DFT results

formula	space group	case	theory	result
L12 ScAl3	Pm-3m	-1.5% biaxial strain in the (110) plane	DFT-PBEsol	V/N 16.5 Å³/atom
Ge$_{3}$Sc$_{2}$Se$_{3}$Te$_{3}$	C2/m, No. 12	+1.6% uniaxial strain along [001], other dimensions held	GLLB-SC	calculated bandgap 0.99 eV
rubidium copper palladium oxide RbCu$_{3}$PdO$_{6}$	P$\bar{3}$m1, No. 164	-	DFT-r2SCAN	V/N 18.1 Å³/atom
AcPO$_{4}$	P6$_{2}$22, No. 180	temperature: 300	DFT-r2SCAN	phonon thermal conductivity κ$_{ph}$ in the direction where it is highest, from the Boltzmann equation with r2SCAN at 300 K 5.44 W/(m K); lattice thermal conductivity along the least conductive direction at 300 K (r2SCAN) 2.87 W/(m K); κ$_{L}$,max/κ$_{L}$,min (r2SCAN, 300 K) 1.9; isotropic average of the lattice thermal conductivity tensor at 300 K without isotopic disorder (phonon Boltzmann equation, r2SCAN meta-GGA) 3.74 W/(m K); r2SCAN average phonon linewidth-to-frequency ratio at 300 K 1.8 %; off-diagonal fraction κ$_{OD}$/κ$_{L}$ at 300 K (BTE, r2SCAN) 5 %